First-principles data

Calculations on LaWN3 in R3c with r2SCAN yield a 11 component of the elastic stiffness tensor in Voigt notation of 347 GPa, a 12 component of the elastic stiffness tensor in Voigt notation of 165 GPa, a 13 component of the elastic stiffness tensor in Voigt notation of 92.3 GPa, a 33 component of the elastic stiffness tensor in Voigt notation of 277 GPa, a 44 component of the elastic stiffness tensor in Voigt notation of 47.1 GPa and a 14 component of the elastic stiffness tensor in Voigt notation of 45.6 GPa.

With r2SCAN, we obtain for La6CoIr2Au in R3 a 11 component of the elastic stiffness tensor in Voigt notation of 48.9 GPa, a 12 component of the elastic stiffness tensor in Voigt notation of 22.8 GPa, a 13 component of the elastic stiffness tensor in Voigt notation of 24.8 GPa, a 33 component of the elastic stiffness tensor in Voigt notation of 58.0 GPa, a 44 component of the elastic stiffness tensor in Voigt notation of 18.4 GPa and a 14 component of the elastic stiffness tensor in Voigt notation of -1.0 GPa.

Calculations on C8H4Br6 in C2/c with r²SCAN+rVV10 yield a 11 component of the elastic stiffness tensor in Voigt notation of 19.0 GPa, a 12 component of the elastic stiffness tensor in Voigt notation of 9.1 GPa, a 13 component of the elastic stiffness tensor in Voigt notation of 7.4 GPa, a 22 component of the elastic stiffness tensor in Voigt notation of 15.1 GPa, a 23 component of the elastic stiffness tensor in Voigt notation of 12.0 GPa and a 33 component of the elastic stiffness tensor in Voigt notation of 17.7 GPa.

With r²SCAN+rVV10, we obtain for GeSeS in Pmm2 a 44 component of the elastic stiffness tensor in Voigt notation of 10.0 GPa, a 55 component of the elastic stiffness tensor in Voigt notation of 7.0 GPa and a 66 component of the elastic stiffness tensor in Voigt notation of 1.3 GPa.

Calculations on Ti6C3N2 in C2/m with r2SCAN yield a 46 component of the elastic stiffness tensor in Voigt notation of 0.5 GPa.

With r2SCAN, we obtain for K2Ca3Si3O10 in P-1 a 24 component of the elastic stiffness tensor in Voigt notation of -18.3 GPa, a 25 component of the elastic stiffness tensor in Voigt notation of -12.0 GPa, a 26 component of the elastic stiffness tensor in Voigt notation of -12.8 GPa, a 34 component of the elastic stiffness tensor in Voigt notation of -16.9 GPa, a 35 component of the elastic stiffness tensor in Voigt notation of -14.8 GPa and a 36 component of the elastic stiffness tensor in Voigt notation of -19.8 GPa.

Calculations on Zr4Al3 in P6/mmm with r2SCAN yield a 11 component of the elastic stiffness tensor in Voigt notation of 236 GPa, a 12 component of the elastic stiffness tensor in Voigt notation of 40.1 GPa, a 13 component of the elastic stiffness tensor in Voigt notation of 60.8 GPa, a 33 component of the elastic stiffness tensor in Voigt notation of 218 GPa and a 44 component of the elastic stiffness tensor in Voigt notation of 80.6 GPa.

Calculations on Ba3Ga2Sn2 in Immm with r2SCAN yield a 44 component of the elastic stiffness tensor in Voigt notation of 18.0 GPa, a 55 component of the elastic stiffness tensor in Voigt notation of 16.7 GPa and a 66 component of the elastic stiffness tensor in Voigt notation of 31.2 GPa.

With r²SCAN+U, we obtain for TlNiCo3O8 in C2/m a 44 component of the elastic stiffness tensor in Voigt notation of 23.3 GPa, a 55 component of the elastic stiffness tensor in Voigt notation of 32.8 GPa, a 66 component of the elastic stiffness tensor in Voigt notation of 93.0 GPa, a 15 component of the elastic stiffness tensor in Voigt notation of 12.5 GPa, a 25 component of the elastic stiffness tensor in Voigt notation of -2.7 GPa and a 35 component of the elastic stiffness tensor in Voigt notation of 18.8 GPa.

With r2SCAN, we obtain for AgHg2PO4 in Pbam a 11 component of the elastic stiffness tensor in Voigt notation of 73.7 GPa, a 12 component of the elastic stiffness tensor in Voigt notation of 47.1 GPa, a 13 component of the elastic stiffness tensor in Voigt notation of 54.3 GPa, a 22 component of the elastic stiffness tensor in Voigt notation of 82.4 GPa, a 23 component of the elastic stiffness tensor in Voigt notation of 68.6 GPa and a 33 component of the elastic stiffness tensor in Voigt notation of 212 GPa.

Calculations on Ba3Sb2O in Pbam with r²SCAN+rVV10 yield a 11 component of the elastic stiffness tensor in Voigt notation of 58.7 GPa, a 12 component of the elastic stiffness tensor in Voigt notation of 19.5 GPa, a 13 component of the elastic stiffness tensor in Voigt notation of 25.5 GPa, a 22 component of the elastic stiffness tensor in Voigt notation of 54.8 GPa, a 23 component of the elastic stiffness tensor in Voigt notation of 24.5 GPa and a 33 component of the elastic stiffness tensor in Voigt notation of 70.0 GPa.

With r2SCAN, we obtain for NiAs-type CrTe a 11 component of the elastic stiffness tensor in Voigt notation of 90.7 GPa, a 12 component of the elastic stiffness tensor in Voigt notation of 59.9 GPa, a 13 component of the elastic stiffness tensor in Voigt notation of 47.3 GPa, a 33 component of the elastic stiffness tensor in Voigt notation of 98.3 GPa and a 44 component of the elastic stiffness tensor in Voigt notation of 23.0 GPa.